Computed values

## VRuIrGa in #216
DFT-PBEsol results
volume of the unit cell (16 atoms): 214.7 Å³